First-principles data

formula, symmetry, system, theory, theoretical lowest direct bandgap [eV]
BaTiO2S, P4/mmm, -, revPBE, 0.910
ScGaN2, P3m1, +1.5% biaxial strain in the (0001) plane, RPBE, 1.768